First-principles data

Crystal & Space group & Method & Result \\
\hline
tetragonal Ca2 Ge3 P1 Pt4 & No. 115 & r2SCAN & free-carrier plasma frequency 4.61 eV; root-mean-square Fermi velocity 5.89 ×10⁵ m/s; ρλ 14.5 ×10⁻¹⁶ Ω m²; smallest principal plasma frequency 2.13 eV; maximum Drude plasma frequency 5.44 eV; resistivity–mean free path product along the best axis 10.3 ×10⁻¹⁶ Ω m² \\
monoclinic Nb1 Sc1 & No. 11 & r2SCAN & free-carrier plasma frequency 3.05 eV; root-mean-square Fermi velocity 3.60 ×10⁵ m/s; ρλ 20.7 ×10⁻¹⁶ Ω m²; smallest principal plasma frequency 2.52 eV; maximum Drude plasma frequency 3.50 eV; resistivity–mean free path product along the best axis 17.6 ×10⁻¹⁶ Ω m² \\
orthorhombic Al9 La3 Pt2 & No. 71 & r2SCAN & free-carrier plasma frequency 3.13 eV; root-mean-square Fermi velocity 4.45 ×10⁵ m/s; ρλ 23.9 ×10⁻¹⁶ Ω m²; smallest principal plasma frequency 2.39 eV; maximum Drude plasma frequency 3.45 eV; resistivity–mean free path product along the best axis 19.7 ×10⁻¹⁶ Ω m² \\
monoclinic Cu5 Ge2 S7 & No. 5 & r2SCAN & free-carrier plasma frequency 1.96 eV; root-mean-square Fermi velocity 2.58 ×10⁵ m/s; ρλ 35.6 ×10⁻¹⁶ Ω m²; smallest principal plasma frequency 1.57 eV; maximum Drude plasma frequency 2.20 eV; resistivity–mean free path product along the best axis 28.4 ×10⁻¹⁶ Ω m² \\
cubic Ca3 Ir4 Sn4 & No. 217 & r2SCAN & free-carrier plasma frequency 2.12 eV; root-mean-square Fermi velocity 2.32 ×10⁵ m/s; ρλ 30.2 ×10⁻¹⁶ Ω m² \\
orthorhombic Au2 In1 Sb1 & No. 38 & r2SCAN & free-carrier plasma frequency 7.32 eV; root-mean-square Fermi velocity 11.1 ×10⁵ m/s; ρλ 10.6 ×10⁻¹⁶ Ω m²; smallest principal plasma frequency 6.37 eV; maximum Drude plasma frequency 7.84 eV; resistivity–mean free path product along the best axis 9.42 ×10⁻¹⁶ Ω m² \\
Cr5Rh6Sb & C2/m & r2SCAN & free-carrier plasma frequency 2.52 eV; root-mean-square Fermi velocity 2.18 ×10⁵ m/s; ρλ 18.8 ×10⁻¹⁶ Ω m²; smallest principal plasma frequency 2.24 eV; maximum Drude plasma frequency 2.84 eV; resistivity–mean free path product along the best axis 15.3 ×10⁻¹⁶ Ω m² \\
tetragonal Fe1 Ta2 & No. 139 & r2SCAN & free-carrier plasma frequency 4.60 eV; root-mean-square Fermi velocity 5.78 ×10⁵ m/s; ρλ 14.6 ×10⁻¹⁶ Ω m²; smallest principal plasma frequency 3.83 eV; maximum Drude plasma frequency 4.93 eV; resistivity–mean free path product along the best axis 12.6 ×10⁻¹⁶ Ω m² \\
Ca3PdAg2 & Cmmm & r2SCAN & free-carrier plasma frequency 5.29 eV; root-mean-square Fermi velocity 6.45 ×10⁵ m/s; ρλ 12.9 ×10⁻¹⁶ Ω m²; smallest principal plasma frequency 5.26 eV; maximum Drude plasma frequency 5.31 eV; resistivity–mean free path product along the best axis 12.3 ×10⁻¹⁶ Ω m² \\
cubic Co7 W1 & No. 225 & r2SCAN & free-carrier plasma frequency 4.20 eV; root-mean-square Fermi velocity 2.84 ×10⁵ m/s; ρλ 9.44 ×10⁻¹⁶ Ω m²; transport spin polarization P$_{t}$ -37 % \\
monoclinic La5 S1 Se5 & No. 12 & r²SCAN+rVV10 & free-carrier plasma frequency 3.38 eV; root-mean-square Fermi velocity 5.86 ×10⁵ m/s; ρλ 26.1 ×10⁻¹⁶ Ω m²; smallest principal plasma frequency 2.72 eV; maximum Drude plasma frequency 3.98 eV; resistivity–mean free path product along the best axis 20.1 ×10⁻¹⁶ Ω m² \\
monoclinic La1 Mg3 Sn2 & No. 12 & r2SCAN & free-carrier plasma frequency 2.72 eV; root-mean-square Fermi velocity 4.02 ×10⁵ m/s; ρλ 29.9 ×10⁻¹⁶ Ω m²; smallest principal plasma frequency 2.27 eV; maximum Drude plasma frequency 3.13 eV; resistivity–mean free path product along the best axis 23.4 ×10⁻¹⁶ Ω m² \\
Pd3GaAs & Pmc21 & r2SCAN & free-carrier plasma frequency 4.06 eV; root-mean-square Fermi velocity 5.48 ×10⁵ m/s; ρλ 17.3 ×10⁻¹⁶ Ω m²; smallest principal plasma frequency 3.08 eV; maximum Drude plasma frequency 4.73 eV; resistivity–mean free path product along the best axis 13.3 ×10⁻¹⁶ Ω m² \\
orthorhombic Hf2 Pd1 Pt1 & No. 38 & r2SCAN & free-carrier plasma frequency 3.81 eV; root-mean-square Fermi velocity 4.73 ×10⁵ m/s; ρλ 17.0 ×10⁻¹⁶ Ω m²; smallest principal plasma frequency 3.47 eV; maximum Drude plasma frequency 4.35 eV; resistivity–mean free path product along the best axis 13.7 ×10⁻¹⁶ Ω m² \\
tetragonal Ag2 Hf3 & No. 139 & r2SCAN & free-carrier plasma frequency 3.94 eV; root-mean-square Fermi velocity 3.61 ×10⁵ m/s; ρλ 12.2 ×10⁻¹⁶ Ω m²; smallest principal plasma frequency 2.97 eV; maximum Drude plasma frequency 4.34 eV; resistivity–mean free path product along the best axis 10.0 ×10⁻¹⁶ Ω m² \\
monoclinic C7 Sc4 & No. 14 & r2SCAN & free-carrier plasma frequency 1.20 eV; root-mean-square Fermi velocity 4.67 ×10⁵ m/s; ρλ 164 ×10⁻¹⁶ Ω m²; smallest principal plasma frequency 0.51 eV; maximum Drude plasma frequency 1.62 eV; resistivity–mean free path product along the best axis 94.5 ×10⁻¹⁶ Ω m² \\
tetragonal Al4 Ni15 V1 & No. 123 & r2SCAN & free-carrier plasma frequency 2.44 eV; root-mean-square Fermi velocity 2.30 ×10⁵ m/s; ρλ 23.0 ×10⁻¹⁶ Ω m²; smallest principal plasma frequency 1.66 eV; maximum Drude plasma frequency 2.75 eV; resistivity–mean free path product along the best axis 18.0 ×10⁻¹⁶ Ω m² \\
CaZn2BiSb & P3m1 & r²SCAN+rVV10 & free-carrier plasma frequency 0.71 eV; root-mean-square Fermi velocity 4.50 ×10⁵ m/s; ρλ 499 ×10⁻¹⁶ Ω m²; smallest principal plasma frequency 0.34 eV; maximum Drude plasma frequency 0.84 eV; resistivity–mean free path product along the best axis 381 ×10⁻¹⁶ Ω m² \\
Rh5SnSi & P4/mmm & r2SCAN & free-carrier plasma frequency 4.54 eV; root-mean-square Fermi velocity 4.07 ×10⁵ m/s; ρλ 10.4 ×10⁻¹⁶ Ω m²; smallest principal plasma frequency 4.45 eV; maximum Drude plasma frequency 4.59 eV; resistivity–mean free path product along the best axis 9.69 ×10⁻¹⁶ Ω m² \\
Ti2MoIr & P4/mmm & r2SCAN & free-carrier plasma frequency 5.38 eV; root-mean-square Fermi velocity 5.03 ×10⁵ m/s; ρλ 9.98 ×10⁻¹⁶ Ω m²; smallest principal plasma frequency 5.00 eV; maximum Drude plasma frequency 6.08 eV; resistivity–mean free path product along the best axis 7.91 ×10⁻¹⁶ Ω m² \\
YFe6Zn6 & Immm & r2SCAN & free-carrier plasma frequency 2.12 eV; root-mean-square Fermi velocity 1.98 ×10⁵ m/s; ρλ 23.6 ×10⁻¹⁶ Ω m²; smallest principal plasma frequency 1.52 eV; maximum Drude plasma frequency 2.51 eV; resistivity–mean free path product along the best axis 16.8 ×10⁻¹⁶ Ω m² \\
hexagonal Ba6 Ge1 Sn2 & No. 189 & r2SCAN & free-carrier plasma frequency 0.37 eV; root-mean-square Fermi velocity 4.14 ×10⁵ m/s; smallest principal plasma frequency 0.29 eV; maximum Drude plasma frequency 0.50 eV; resistivity–mean free path product along the best axis 862 ×10⁻¹⁶ Ω m² \\
monoclinic Au4 Mn1 Pd1 & No. 12 & r2SCAN & free-carrier plasma frequency 4.87 eV; root-mean-square Fermi velocity 6.86 ×10⁵ m/s; ρλ 15.4 ×10⁻¹⁶ Ω m²; smallest principal plasma frequency 4.27 eV; maximum Drude plasma frequency 5.43 eV; resistivity–mean free path product along the best axis 12.3 ×10⁻¹⁶ Ω m² \\
orthorhombic Ga1 Pd8 Sn2 & No. 71 & r2SCAN & free-carrier plasma frequency 5.45 eV; root-mean-square Fermi velocity 7.14 ×10⁵ m/s; ρλ 12.3 ×10⁻¹⁶ Ω m²; smallest principal plasma frequency 4.71 eV; maximum Drude plasma frequency 5.89 eV; resistivity–mean free path product along the best axis 10.6 ×10⁻¹⁶ Ω m² \\
monoclinic K2 Pa1 Te4 U1 & No. 10 & r²SCAN+rVV10 & free-carrier plasma frequency 0.96 eV; root-mean-square Fermi velocity 2.20 ×10⁵ m/s; ρλ 122 ×10⁻¹⁶ Ω m²; smallest principal plasma frequency 0.14 eV; maximum Drude plasma frequency 1.34 eV; resistivity–mean free path product along the best axis 65.8 ×10⁻¹⁶ Ω m² \\
tetragonal Pd1 Pt1 Zr4 & No. 124 & r2SCAN & free-carrier plasma frequency 2.37 eV; root-mean-square Fermi velocity 2.05 ×10⁵ m/s; ρλ 19.8 ×10⁻¹⁶ Ω m²; smallest principal plasma frequency 2.15 eV; maximum Drude plasma frequency 2.77 eV; resistivity–mean free path product along the best axis 16.2 ×10⁻¹⁶ Ω m² \\
monoclinic Bi1 S2 Se1 Y4 & No. 10 & r2SCAN & free-carrier plasma frequency 3.24 eV; root-mean-square Fermi velocity 5.42 ×10⁵ m/s; ρλ 26.4 ×10⁻¹⁶ Ω m²; smallest principal plasma frequency 2.55 eV; maximum Drude plasma frequency 3.74 eV; resistivity–mean free path product along the best axis 20.3 ×10⁻¹⁶ Ω m² \\
tetragonal Co4 La1 P4 Y1 & No. 123 & r2SCAN & free-carrier plasma frequency 3.95 eV; root-mean-square Fermi velocity 4.56 ×10⁵ m/s; ρλ 14.8 ×10⁻¹⁶ Ω m²; smallest principal plasma frequency 3.93 eV; maximum Drude plasma frequency 4.01 eV; resistivity–mean free path product along the best axis 14.5 ×10⁻¹⁶ Ω m² \\
cubic In1 Ni1 Rh1 Y1 & No. 216 & r2SCAN & free-carrier plasma frequency 5.05 eV; root-mean-square Fermi velocity 4.40 ×10⁵ m/s; ρλ 10.0 ×10⁻¹⁶ Ω m²; transport spin polarization P$_{t}$ 35 % \\
CaAg2 & Imma & r2SCAN & free-carrier plasma frequency 5.11 eV; root-mean-square Fermi velocity 8.16 ×10⁵ m/s; ρλ 16.0 ×10⁻¹⁶ Ω m²; smallest principal plasma frequency 4.58 eV; maximum Drude plasma frequency 5.74 eV; resistivity–mean free path product along the best axis 12.6 ×10⁻¹⁶ Ω m² \\
MnCu5Al6 & Immm & r2SCAN & free-carrier plasma frequency 5.41 eV; root-mean-square Fermi velocity 8.20 ×10⁵ m/s; ρλ 14.9 ×10⁻¹⁶ Ω m²; smallest principal plasma frequency 4.91 eV; maximum Drude plasma frequency 5.79 eV; resistivity–mean free path product along the best axis 13.0 ×10⁻¹⁶ Ω m² \\
Y3PdGe3 & C2/m & r2SCAN & free-carrier plasma frequency 2.48 eV; root-mean-square Fermi velocity 3.50 ×10⁵ m/s; ρλ 29.6 ×10⁻¹⁶ Ω m²; smallest principal plasma frequency 2.22 eV; maximum Drude plasma frequency 2.94 eV; resistivity–mean free path product along the best axis 22.0 ×10⁻¹⁶ Ω m² \\